Sn₂HgMgAs₃P (P1) / r²SCAN / average distance from P to its 4 nearest neighbors 2.544 Å